Simulation summary

Crystal & Symmetry & Method & Result \\
\hline
Ag1 Rh3 Sc4 & P4/mmm & r2SCAN & volume of the unit cell (8 atoms) 139.3 Å³; volume per atom 17.41 Å³ \\
Cu1 P1 V1 & Pnma & r2SCAN & volume of the unit cell 153.1 Å³; number of atoms in the cell 12 \\
Cu1 Hg2 In1 S4 & Cm & PBEsol & volume of the unit cell 366.7 Å³; number of formula units Z 2; volume per atom 22.92 Å³ \\
TiAl3-type TaNi$_{3}$ & - & OFR2 & volume of the unit cell (8 atoms) 95.43 Å³; volume per atom 11.93 Å³ \\